First-principles data

* ScB3O6 [C2, no. 5]: r2SCAN meta-GGA unit cell volume 229.8 Å³, number of atoms in the cell 20
* LaPt3Cu2 [P6/mmm, no. 191]: r2SCAN meta-GGA unit cell volume 104.0 Å³, number of atoms in the cell 6
* K2MgO2 [Immm, no. 71]: SCAN unit cell volume 178.4 Å³, number of formula units Z 2
* V4ZnGeC2 [P-6m2, no. 187]: r2SCAN meta-GGA unit cell volume 94.48 Å³, number of atoms in the cell 8
* NiZrSe5 [P2_1/m, no. 11]: r2SCAN+rVV10 unit cell volume (Z = 10) 1572 Å³
* Na3TaO4 [C2/c, no. 15]: r2SCAN meta-GGA unit cell volume 766.7 Å³, number of atoms in the cell 64
* In2Ga2AlSbAs4 [Cm, no. 8]: MACE-MPA-0 (machine-learned potential) unit cell volume (20 atoms) 541.2 Å³
* MgS2 [Pa-3]: HSE06 hybrid DFT unit cell volume 227.0 Å³, number of atoms in the cell 12
* In2AgSb [P4/mmm, no. 123]: r2SCAN meta-GGA unit cell volume (Z = 1) 97.83 Å³
* La2Pd3IrSi4 [P4mm]: DFT (PBE) unit cell volume (10 atoms) 184.2 Å³
* Ta3TeSe5 [Cm]: HSE06+D3(BJ) unit cell volume 376.1 Å³, number of formula units Z 2, volume per atom 20.89 Å³
* C18H16N2O6 [P-1, no. 2]: r2SCAN+rVV10 unit cell volume 386.4 Å³, number of atoms in the cell 42
* ordered Zr0.5Hf0.5N [P4/mmm, no. 123]: r2SCAN meta-GGA unit cell volume 47.28 Å³, number of atoms in the cell 4
* InVSe2 [P-6m2]: HISS unit cell volume 83.04 Å³, number of formula units Z 1, volume per atom 20.76 Å³
* Hf3B4 [Immm, no. 71]: PET-OMAD-S (machine-learned potential) unit cell volume (Z = 2) 159.8 Å³, volume per atom 11.41 Å³
* LiLuO2 [I4_1/amd, no. 141]: HSE06 hybrid DFT unit cell volume (16 atoms) 192.0 Å³
* WGeTi [C2/m, no. 12]: r2SCAN meta-GGA unit cell volume (12 atoms) 194.6 Å³
* Fe8MnNi [P3m1, no. 156]: PET-OMat-S (machine-learned potential) unit cell volume (Z = 1) 103.5 Å³
* HfWCSi [R3m, no. 160]: DFT (PBEsol) unit cell volume (hexagonal axes, 12 atoms) 167.9 Å³
* Sr(SCN)2 [C2/c, no. 15]: r2SCAN meta-GGA unit cell volume 538.2 Å³, number of atoms in the cell 28, volume per atom 19.22 Å³
* LaCoAl [P4/nmm]: r2SCAN meta-GGA unit cell volume (Z = 2) 124.1 Å³, volume per atom 20.69 Å³
* TaSiC2 [P6_3mc, no. 186]: PET-OMAD-S (machine-learned potential) unit cell volume 195.2 Å³, number of formula units Z 4, volume per atom 12.20 Å³
* InBr3 [C2/m, no. 12]: PBEsol+D3 unit cell volume 476.4 Å³, number of atoms in the cell 16, volume per atom 29.78 Å³
* Cu2GeSe3 [Cmc2_1, no. 36]: PET-OMat-S (machine-learned potential) unit cell volume (24 atoms) 535.0 Å³